{"formula": "LiBeSb", "sg": "F-43m", "case": "temperature: 300, grain: 50", "xc": "r2SCAN meta-GGA", "fraction of bulk lattice thermal conductivity retained at a grain size of 50 nm at 300 K (r2SCAN) [%]": 50}
{"formula": "Li3TaTe4", "sg": "P-43m, cubic", "xc": "r2SCAN meta-GGA", "net spin moment [Bohr magnetons per atom]": 0.00}
{"formula": "K4Po3", "sg": "P6_3/mmc, hexagonal", "xc": "r2SCAN+rVV10", "enthalpy of formation [eV per atom]": -0.91}
{"formula": "ScGaO3", "sg": "P6_3/mmc, hexagonal", "case": "-2% axial strain in the [0001] direction", "xc": "AM05", "theoretical bandgap [eV]": 2.90}